{"formula": "CaAu₂O₄", "sg": "I4₁/a", "case": "He interstitial", "xc": "r²SCAN", "binding energy Eb of one inserted He atom [eV]": -1.53, "volume occupied by a single inserted He atom [Å^3]": 7.7, "change in total magnetic moment of the cell on adding one He atom [μB]": 0.00}